r2SCAN meta-GGA gives Pd<sub>8</sub>Bi<sub>2</sub>Sb (space group C2/m, #12) a R(450 nm) of 50 %, a R(550 nm) of 58 %, a R(633 nm) of 60 % and a R(650 nm) of 61 %.

r2SCAN meta-GGA gives AgNbF<sub>6</sub> (space group P4<sub>2</sub>/mcm, #132) a number of electrons in occupied 4d states per Ag atom of 9.9, a band center ε_4d − E<sub>VBM</sub> of occupied Ag states of -0.41 eV, a number of electrons in occupied 4d states per Nb atom of 2.2, a band center ε_4d − E<sub>VBM</sub> of occupied Nb states of -5.64 eV, a number of electrons in occupied 2p states per F atom of 5.5 and a band center ε_2p − E<sub>VBM</sub> of occupied F states of -4.12 eV.

r2SCAN+rVV10 gives RbPdVS<sub>4</sub> (space group I4/mcm, #140) a dE_g/dP of -50.3 meV/GPa, a calculated band gap volume deformation potential of 0.92 eV, a calculated direct-gap volume deformation potential a<sub>V</sub> of 0.70 eV and a bulk modulus (K) of 18.3 GPa.

PBEsol+SOC gives Ti3TaC4 (space group Pm-3m) an unscreened plasma frequency of 5.0 eV, a root-mean-square Fermi velocity of 0.64 ×10⁶ m/s, a total DOS at the Fermi level (both spins) of 0.24 per eV per atom, a λ<sub>ep</sub> of 0.37, an electron–phonon transport coupling constant λ<sub>tr</sub> of 0.43 and a phonon energy at which the cumulative transport electron-phonon coupling reaches half its total of 42 meV.